DFT results

formula & symmetry & case & method & result \\
\hline
CrPd14Sn & P4/mmm & - & r2SCAN & V/N 15.1 Å³/atom \\
CsGa₃S₅ & P2₁/c & - & r2SCAN+rVV10 & elastic stiffness constant C44 17.7 GPa; elastic stiffness constant C55 12.0 GPa; elastic stiffness constant C66 13.6 GPa; elastic stiffness constant C15 0.0 GPa; elastic stiffness constant C25 -1.3 GPa; elastic stiffness constant C35 -0.8 GPa \\
SrSe₃ & Pc & - & r2SCAN+rVV10 & electron effective mass at 6° from the a axis 0.12 m_e; electron effective mass at 6° from the normal to the ab plane 1.7 m_e; b-axis electron effective mass 10 m_e \\
Hf₂MoCo & P4/mmm & - & r2SCAN & electric field gradient (EFG) V_zz at hafnium nuclei 4.85 ×10²¹ V/m²; Hf quadrupolar asymmetry parameter η_Q 0.00; Hf NQCC (absolute value) 395 MHz; position of the highest-frequency peak in the hafnium NQR spectrum 84.6 MHz; electric field gradient (EFG) V_zz at molybdenum nuclei 5.83 ×10²¹ V/m²; Mo quadrupolar asymmetry parameter η_Q 0.00 \\
Sr2SeI2 & R-3m & - & r2SCAN+rVV10 & E_form -2.10 eV per atom \\
TiMoC₂ & R-3m & - & r2SCAN & E_form -0.52 eV per atom \\
AgZn₂GaO₄ & I-42m & - & r2SCAN & 4d orbital population per Ag atom (occupied states) 9.9; VBM-referenced center of mass of the occupied Ag 4d partial DOS -1.72 eV; 3d orbital population per Zn atom (occupied states) 9.9; VBM-referenced center of mass of the occupied Zn 3d partial DOS -5.12 eV; 4s orbital population per Ga atom (occupied states) 0.5; VBM-referenced center of mass of the occupied Ga 4s partial DOS -6.40 eV \\
Cu₂CoSeO₆ & P-1 & - & r2SCAN+U & effective mass of electrons 4.80 m_e \\
ordered CuGaSe₀.₅S₁.₅ & C2 & antisite Se on the S sublattice, 4c site at fractional coordinates (0.25, 0.24, 0.25), growth optimized for forming this defect & r2SCAN with HSE06 band edges & formation energy E_f of the defect with charge 0 for a Fermi level at the top of the valence band 0.03 eV \\
K2Bi2O5 & P1 & - & r2SCAN & calculated direct gap E_g,dir with spin-orbit coupling included 2.54 eV \\
La2NiRh3 & R-3m & - & r2SCAN & 4d orbital population per Rh atom (occupied states) 8.3; occupied Rh 4d band centre relative to E_F -2.44 eV \\
Ag₂HgF₅ & C2/c & - & r2SCAN & particle elongation (Gibbs–Wulff construction) 1.11; Wulff shape flatness 1.43; fraction of the Wulff shape covered by the predominant {hkl} family 50 %; average surface energy γ_avg of the Wulff particle 0.307 J m⁻²; formation energy ΔE_f for a 5 nm crystallite -1.330 eV per atom; sphericity of the Wulff shape 0.87 \\
Tl4TiS4 & P21/c & - & r2SCAN+rVV10 & energy separation ΔE to the next valence band 0.00 eV \\
Ba₃In₂O₆ (001) [I4/mmm]/MgSe (100) [Fm-3m] interface & - & - & r2SCAN+rVV10 & work of separation W_sep 0.87 J m⁻²; shortest interfacial contact distance 1.95 angstrom; dipole-induced potential shift at the interface -2.12 eV \\
RbLiWBr₆ & C2/c & - & HSE06 & calculated E_g^dir 1.27 eV \\
CaNi₆Si₄ & P-6m2 & - & r2SCAN & bulk elastic modulus 172 GPa \\
BaY₂Te₄ & Pnma & at 300 kelvin & r2SCAN+rVV10 & median velocity of phonons carrying heat along the worst-conducting direction 1.2 km/s; median lifetime of heat-carrying phonons along the direction of lowest thermal conductivity 14 ps \\
Sr3Pd4Zn4 & Immm & - & r2SCAN & elastic stiffness constant C44 21.7 GPa; elastic stiffness constant C55 25.9 GPa; elastic stiffness constant C66 20.6 GPa \\
TaW₄ & I4/m & - & r2SCAN & bare Drude plasma energy 6.72 eV; −ε′/ε″ (633 nm) 0.08; solar absorptance of an opaque sample 38 %; daylight transmission at 10 nm thickness 20 %; width of the photon-energy range with hyperbolic dispersion 0.00 eV; mean imaginary part of the interband dielectric function from 800 to 2500 nm 30 \\
C12H8N2O4Zn & Fdd2 & - & r2SCAN+rVV10 & layer-to-layer distance in the crystal 4.88 angstrom; distance of closest approach between atoms of different layers 2.30 angstrom \\
ordered MgS₀.₂₅Te₀.₇₅ & R3m & - & PET-OMat-S (machine-learned potential) & elastic modulus C44 10.57 GPa; polycrystalline Poisson's ratio ν (Hill average) 0.347; polycrystalline longitudinal sound velocity 3.988 km/s; aggregate shear-wave velocity V_S 1.929 km/s; θ_D^el 204.6 K \\
Cu₃Pd(P₂O₇)₂ & P-1 & - & r2SCAN+rVV10 & V/N 11.6 Å³/atom \\
BaAl₄Se₇ & Pc & - & r2SCAN+rVV10 & average Bader volume per Ba atom 30.5 Å3; average Bader volume per Al atom 6.1 Å3; average Bader volume per Se atom 37.0 Å3 \\
RaSrCu4O8 & Cmmm & - & HSE06 & E_form -1.20 eV per atom \\